With r2SCAN, we obtain for Na3Tl3SnO8 (space group R-3m) a mean Bader basin volume V_Bader of Na of 8.4 Å³, a mean Bader basin volume V_Bader of Tl of 16.3 Å³, a mean Bader basin volume V_Bader of Sn of 10.1 Å³ and a mean Bader basin volume V_Bader of O of 15.7 Å³.

Calculations on an Al antisite on the Cu site in cuprous aluminum tetrabromide (CuAlBr4) (space group P-42c) with r²SCAN+rVV10 with HSE06 band edges (remark: further charges may be stable) yield a zero-phonon line energy E_ZPL for capture of an electron by the defect with charge +2 of 2.36 eV, a Franck-Condon shift dFC for capture of an electron by a center of charge +2 of 1.18 eV, an average phonon energy for electron capture in charge state +2 of 15 meV, a Huang–Rhys factor (lower bound) for electron capture in the +2 charge state of 76.9, a classical barrier height Eb for radiationless electron capture at defect charge +2 of 0.29 eV and a peak emission energy Eem for electron capture at charge +2 (if radiative) of 1.18 eV.

With r2SCAN, we obtain for a Sn dopant on a Mg site (next to 3 Ag, 4 Au, 6 Mg and 1 Rh) in Mg4RhAu2Ag (space group R-3m) (1 in 16) a cell parameter a of 4.556 angstrom, a length of lattice vector c of 22.61 angstrom, an average distance from the dopant site to its 14 nearest neighbors of 3.047 angstrom and a change in average atomic volume of 1.109 %.

With r2SCAN, we obtain for CaTa2Si4O14 (space group Pmc21) a cell volume per atom of 14.1 Å³/atom.